DFT results

Q: What does r2SCAN give for Be3H4ClF (P1)?
A: The unit-cell volume (Z = 1) is 104.9 Å³.

Q: What does PBE give for Ni2Ti2P3F3 (R3)?
A: The unit-cell volume (hexagonal axes) is 525.3 Å³ and the number of atoms in the cell is 30.